First-principles data

With r2SCAN, we obtain for orthorhombic calcium metaborate (space group Pccn) a density of 3.28 g/cc and an energy of cohesion of 6.56 eV/atom. As measured, CaB2O4 (Pccn) has a density of 2.88 g/cm³ (calciborite, directly measured, natural mineral).
Calculations on cubic Mg3 Ni2 Si1 (space group Fd-3m) with r2SCAN yield an interband ε<sub>2</sub> at 0.5 eV of 17, an interband ε<sub>2</sub> at 0.75 eV of 35, an interband ε<sub>2</sub> at 1 eV of 37, an interband ε<sub>2</sub> at 1.25 eV of 34, an interband ε<sub>2</sub> at 1.5 eV of 34 and an interband ε<sub>2</sub> at 2 eV of 25.
Calculations on orthorhombic Ce1 Cl2 F2 (space group Cmmm) with r2SCAN+rVV10 shifted to the HSE06 gap yield a theoretical absorption edge offset above E<sub>g</sub> of 0.15 eV, a direct optical absorption onset E<sub>onset</sub> at 10 μm⁻¹ of 2.57 eV, a linear absorption coefficient (direct transitions, 589 nm) of 0.00 per μm and a photovoltaic efficiency limit of a 0.5 μm film from direct optical transitions of 15.3 %.
Calculations on hexagonal Mo3 V5 Zr4 (space group P-6m2) with r2SCAN yield a cell volume per atom of 17.5 Å3/atom.
With r2SCAN, we obtain for hexagonal In1 Pd2 Ti1 (space group P6<sub>3</sub>/mmc) a reflection dip wavelength λ<sub>dip</sub> of 490 nm and a reflectance at the dip of 46 %.
Calculations on tetragonal Al1 B1 S4 Zn1 (space group I-4) with r2SCAN yield a theoretical minimum direct band gap of 3.52 eV.
With r2SCAN with HSE06 band edges, we obtain for a Cl-for-S substitution in tetragonal silicon(IV) sulfide (space group I-42d) a number of unpaired electrons (q = +1) of 0.00, a number of unpaired electrons (q = 0) of 1 and a number of unpaired electrons (q = -1) of 0.00.
Calculations on HfZrTiNi4As3P (space group Pm) (-2% biaxial strain in the (001) plane) with PBEsol yield a cell volume per atom of 14.4 Å3/atom.
Calculations on orthorhombic Ag1 Ba1 Si1 (space group Immm) with r2SCAN yield a principal component of the electric field gradient at the silicon site of 1.21 ×10²¹ V/m² and an electric field gradient asymmetry η at the silicon nucleus of 0.41.
With r2SCAN+rVV10, we obtain for Rb2SrBe2H8 (space group R-3m) an energy above hull (E<sub>hull</sub>) of 31 meV atom⁻¹, an energy of cohesion of 2.74 eV/atom and a density of 2.74 g/cc.
With r2SCAN, we obtain for orthorhombic Ge2 La1 Pt1 (space group Cmcm) a density of 9.39 g/cc, an energy above the lowest-energy combination of other phases of -27 meV atom⁻¹, an energy of cohesion of 5.35 eV/atom and a density of states at the Fermi level of 0.33 per eV per atom.
With r2SCAN, we obtain for CsAgPdF6 (space group P312) an energy above hull (E<sub>hull</sub>) of 39 meV atom⁻¹, an energy of cohesion of 3.29 eV/atom and a density of 4.09 g/cc.
With HSEsol, we obtain for tetragonal F4 Tl2 Zn1 (space group I4/mmm) a lowest optical phonon frequency at Γ (imaginary shown as negative) of 32.19 cm-1.
Calculations on orthorhombic Ag1 B1 Hg2 S4 (space group Pmn2<sub>1</sub>) with r2SCAN yield a density of 6.46 g/cc, an energy above the lowest-energy combination of other phases of 29 meV atom⁻¹ and an energy of cohesion of 3.00 eV/atom.
With r2SCAN+rVV10, we obtain for monoclinic CdC<sub>4</sub>N<sub>2</sub>H<sub>4</sub>Cl<sub>2</sub> (space group C2/m) a principal component of the electric field gradient at the cadmium site of -3.56 ×10²¹ V/m², an electric field gradient asymmetry η at the cadmium nucleus of 0.21, a principal component of the electric field gradient at the carbon site of 3.31 ×10²¹ V/m², an electric field gradient asymmetry η at the carbon nucleus of 0.79, a principal component of the electric field gradient at the nitrogen site of -8.24 ×10²¹ V/m² and an electric field gradient asymmetry η at the nitrogen nucleus of 0.47.
Calculations on orthorhombic Co1 I1 In2 O8 (space group Cmmm) with r2SCAN yield an electron effective mass of 42.00 m_e.